* Y4Rh7Sn6 (Im-3m): r2SCAN meta-GGA average partial charge on yttrium by Bader partitioning 1.74 e, average partial charge on rhodium by Bader partitioning -0.95 e, average partial charge on tin by Bader partitioning -0.05 e